Simulation summary

Task: estimate the r²SCAN result for CoAl₅ [P-3m1] (remark: another spin order may be lower).
Answer: magnetic moment 0.82 μB/formula unit

Task: estimate the r²SCAN+U result for BaV₂F₆ [P6₃/mmc].
Answer: total magnetic moment per formula unit 0.00 μB

Q: What does r²SCAN give for K₂AuP [Cmcm]?
A: The total spin moment is 0.00 μB per formula unit.

Task: estimate the r²SCAN result for TaNi4 [R-3m] (remark: another spin order may be lower).
Answer: magnetic moment 2.41 μB per formula unit